DFT results

| formula | symmetry | system | theory | remark | result |
|---|---|---|---|---|---|
| orthorhombic Co₃Ge | Cmcm | - | r²SCAN | - | spontaneous magnetization 1.08 T; Fermi-level spin polarization -33 % |
| C19H13BF2N2O2 | Cc | - | r2SCAN+rVV10 shifted to the HSE06 gap | - | n_∞ 1.98; ion-clamped dielectric constant 3.92; real part of the complex refractive index at 589 nm 2.40; Δn(λ → ∞) 0.511; birefringence at a wavelength of 589 nm 0.952; energy at which direct absorption first reaches 1 per micrometre 2.38 eV |
| orthorhombic Rh₄V₃Zn | Pmma | - | r²SCAN | - | average Bader charge of V 1.12 e; average Bader charge of Rh -0.90 e; average Bader charge of Zn 0.24 e |
| hexagonal BGaTi | P6̄m2 | - | optB88-vdW | without LO-TO splitting | ω_max(Γ) 618 cm-1 |
| orthorhombic B₄Ti₃ | Immm | hole transport | HSE06 + SOC | - | S at carrier concentration 1e+18 cm⁻³ and T = 300 K 0 μV/K; S at carrier concentration 1e+19 cm⁻³ and T = 300 K 0 μV/K; S at carrier concentration 1e+20 cm⁻³ and T = 300 K 0 μV/K; S at carrier concentration 1e+21 cm⁻³ and T = 300 K 0 μV/K |
| tetragonal Al₄Co₃Cu | P4/mmm | - | SevenNet-0 (machine-learned potential) | - | G_Hill 48.73 GPa; VRH Young's modulus 132.1 GPa; C11 194.7 GPa; C12 130.6 GPa; C13 134.0 GPa; C33 183.3 GPa |
| rhombohedral B₆BrK₃O₁₀ | R3m | bromine self-interstitial (Brᵢ) | r2SCAN with HSE06 band edges | - | unpaired electron number in the q = +1 state 0.00; unpaired electron number in the q = 0 state 1; unpaired electron number in the q = -1 state 0.00 |
| CdZn2Ga | P4/mmm | - | HISS | - | lowest zone-center optical phonon frequency (negative if imaginary) 47.76 cm-1 |
| rhombohedral C₃NbTaV₂ | R3m | - | PBEsol | - | calculated electronic band gap 0.0 eV |
| rhombohedral CaGeIrZn | R3m | - | r²SCAN | - | Ca 3d contribution to N(E_F) in states per eV per Ca atom 0.28; Ir 5d contribution to N(E_F) in states per eV per Ir atom 0.42; Zn 3d contribution to N(E_F) in states per eV per Zn atom 0.011; Ge 4s contribution to N(E_F) in states per eV per Ge atom 0.024; Ge 4p contribution to N(E_F) in states per eV per Ge atom 0.39 |
| tetragonal indium bismuthide | P4/nmm | (110) plane strained biaxially by +2.4%, remaining dimensions unchanged | WC | doubtful: the k-mesh, or the interpolation on it, may be too coarse | near-Fermi-level density of states (DOS, window half-width ≈ 0.2 eV) 0.285 states/eV per atom; average Fermi velocity 5.378 10⁵ m/s |
| orthorhombic Ba₅I₂O₁₂ | Pnma | - | r²SCAN | - | average Bader volume per Ba atom 23.5 Å3; average Bader volume per I atom 8.3 Å3; average Bader volume per O atom 14.7 Å3 |
| antiferroelectric potassium cyanide | - | hole transport | HSE06 + SOC | - | S at carrier concentration 1e+18 cm⁻³ and T = 600 K 765 μV/K; S at carrier concentration 1e+19 cm⁻³ and T = 600 K 567 μV/K; S at carrier concentration 1e+20 cm⁻³ and T = 600 K 370 μV/K; S at carrier concentration 1e+21 cm⁻³ and T = 600 K 187 μV/K |
| monoclinic Hg₃S₂Te | Cc | CB electrons | r2SCAN + SOC | The undoped crystal's own electrons and holes change the coefficient by 10 μV/K or more up to 10¹⁸ per cm³ at 300 K, up to 10¹⁹ at 600 K and up to 10¹⁹ at 900 K, and the second set's often at heavier doping and lower temperature too. Those values hang on the gap, and on giving electrons and holes the same relaxation time. r2SCAN usually makes a gap too narrow | peak τ-scaled power factor σS²/τ at room temperature 0.93 ×10¹⁰ W/(m K² s); peak τ-scaled power factor σS²/τ at 600 K 2.4 ×10¹⁰ W/(m K² s); peak τ-scaled power factor σS²/τ at 900 K 4.8 ×10¹⁰ W/(m K² s) |
| triclinic AgF₈HgNa₂ | P1̄ | - | r²SCAN | - | electron effective mass m* along a direction tilted 32° from the reciprocal axis a* 7.1 m0; electron effective mass at 16° from [011̄] 16 m0 |
| trigonal BaIn₂LaSn₂ | P3̄m1 | - | r²SCAN | - | 5p-projected electron count per Sn site in the occupied bands 2.9; normalized first moment of the occupied Sn 5p projected density of states about E_F -2.29 eV |
| Na3Pm2(BO3)3 | Amm2 | - | r²SCAN | 4f levels left out | E above hull 0.0 meV atom⁻¹; volumetric mass density 4.45 g/cm³ |
| tetragonal NbV₄W₅ | P4/mmm | - | r²SCAN | - | enthalpy of formation -0.1 eV/atom |
| tetragonal Al₄Sn | I4/m | - | PBEsol | without LO-TO splitting | ω_max(Γ) 264 cm-1 |
| orthorhombic GeMg₂Se₄ | Pnma | - | revPBE+D3 | - | lattice parameter a 13.251 Å; b-axis lattice constant 7.704 Å; c-axis lattice parameter 6.297 Å |
| orthorhombic Pt₃Rh₂Ta₃ | Immm | - | r²SCAN | - | elastic constant C11 354 GPa; elastic constant C12 215 GPa; elastic constant C13 211 GPa; elastic constant C22 414 GPa; elastic constant C23 207 GPa; elastic constant C33 343 GPa |
| monoclinic Hf₂MgN₆Nb₃ | C2/m | - | r²SCAN | - | lightness (L*) 79; a* (CIELAB colour) 8; yellowness (b*) 4; CIE 1976 a,b chroma 9 |
| cubic NbScW₄ | F4̄3m | - | r²SCAN | metallic, and in good metals electrons carry most of the heat | electronic contribution to the thermal conductivity at room temperature (Wiedemann–Franz law) 64 W/mK; B/G ratio 2.32; P-wave velocity V_P 5.11 km/s; shear sound velocity 2.67 km/s; mean sound velocity v_m 2.99 km/s; θ_Debye 341 K; lower limit of lattice thermal conductivity 0.85 W/mK |
| epsilon-vanadyl phosphate | Cc | - | r²SCAN | - | E above hull 0.0 meV atom⁻¹; cohesive energy 5.61 eV/atom; volumetric mass density 3.29 g/cm³ |